First-principles data

Compound; Space group; Method; Result
YFe₅Al; Pnma; DFT (r2SCAN); "mean Bader basin volume (Y) 14.5 Å³; mean Bader basin volume (Fe) 15.0 Å³; mean Bader basin volume (Al) 13.1 Å³"
Ca₅MgCu₂; Immm; DFT (r2SCAN); "mean Bader basin volume (Ca) 19.6 Å³; mean Bader basin volume (Mg) 58.4 Å³; mean Bader basin volume (Cu) 45.9 Å³"
Ba7Nb(BO3)6; R-3; DFT (r2SCAN); "mean Bader basin volume (Ba) 24.2 Å³; mean Bader basin volume (Nb) 10.8 Å³; mean Bader basin volume (B) 1.7 Å³; mean Bader basin volume (O) 16.0 Å³"
Pd2Ag4Au5; C2/m; DFT (r2SCAN); "mean Bader basin volume (Pd) 16.1 Å³; mean Bader basin volume (Ag) 16.7 Å³; mean Bader basin volume (Au) 18.4 Å³"
La₆Co₁₃Pb; I4/mcm; DFT (r2SCAN); "mean Bader basin volume (La) 26.5 Å³; mean Bader basin volume (Co) 14.0 Å³; mean Bader basin volume (Pb) 42.8 Å³"
BiCuHfS4; Imma; DFT (r2SCAN); "mean Bader basin volume (Bi) 20.6 Å³; mean Bader basin volume (Cu) 15.4 Å³; mean Bader basin volume (Hf) 12.6 Å³; mean Bader basin volume (S) 26.6 Å³"
PtSnSe₄; C2/m; r²SCAN+rVV10; "mean Bader basin volume (Pt) 17.7 Å³; mean Bader basin volume (Sn) 16.7 Å³; mean Bader basin volume (Se) 27.1 Å³"
La₃YP₄; P2/c; r²SCAN+rVV10; "mean Bader basin volume (La) 22.0 Å³; mean Bader basin volume (Y) 16.0 Å³; mean Bader basin volume (P) 32.4 Å³"
SrRh₂F₁₁; I4/mcm; DFT (r2SCAN); "mean Bader basin volume (Sr) 17.1 Å³; mean Bader basin volume (Rh) 10.0 Å³; mean Bader basin volume (F) 14.5 Å³"
Pd(AsF6)2; P-1; r²SCAN+rVV10; "mean Bader basin volume (Pd) 14.4 Å³; mean Bader basin volume (As) 5.1 Å³; mean Bader basin volume (F) 13.2 Å³"
Pd₃Au₂Ga₈; Cmmm; DFT (r2SCAN); "mean Bader basin volume (Pd) 18.4 Å³; mean Bader basin volume (Au) 23.6 Å³; mean Bader basin volume (Ga) 15.3 Å³"
C₈H₁₀Br₂MnN₄O₂; C2/c; r²SCAN+rVV10; "mean Bader basin volume (Mn) 11.3 Å³; mean Bader basin volume (C) 9.0 Å³; mean Bader basin volume (O) 18.6 Å³; mean Bader basin volume (N) 13.4 Å³; mean Bader basin volume (H) 4.6 Å³; mean Bader basin volume (Br) 39.8 Å³"